DFT results

## C6H16Cu2F4N2O6P2 in P2_1/c
r2SCAN+rVV10 results
in-plane electron effective mass: 15 mₑ
electron DOS effective mass: 7.7 mₑ
effective density of states for electrons at room temperature: 5.4e+20 cm^-3
splitting between the lowest CB and the next like-spin CB: 0.00 eV
ΔE from CBM to opposite-spin CBM: 3.11 eV
m_h*: 34 mₑ

## MnSn2(BO3)2 in C2/m
r2SCAN+U+rVV10 results
in-plane electron effective mass: 0.38 mₑ
electron DOS effective mass: 0.57 mₑ
effective density of states for electrons at room temperature: 1.1e+19 cm^-3
splitting between the lowest CB and the next like-spin CB: 1.50 eV
m_h*: 4.2 mₑ
hole effective mass parallel to the layers: 3.2 mₑ

## Lu(OH)2Br in P2_1/m
r2SCAN+rVV10 results
in-plane electron effective mass: 1.2 mₑ
electron DOS effective mass: 1.2 mₑ
effective density of states for electrons at room temperature: 3.2e+19 cm^-3
gap to the next-higher conduction band: 0.36 eV
m_h*: 2.1 mₑ
hole effective mass parallel to the layers: 1.6 mₑ

## RhF4 in P2_1/c
r2SCAN+rVV10 results
in-plane electron effective mass: 6.0 mₑ
electron DOS effective mass: 8.3 mₑ
effective density of states for electrons at room temperature: 6e+20 cm^-3
splitting between the lowest CB and the next like-spin CB: 0.13 eV
m_h*: 15 mₑ
hole effective mass parallel to the layers: 10 mₑ